formula	symmetry	method	Bader volume averaged over Rb sites [Å³]	Bader volume averaged over Co sites [Å³]	Bader volume averaged over Se sites [Å³]
Rb2Co3Se4	Fmmm	r2SCAN+rVV10	26.5	14.6	29.1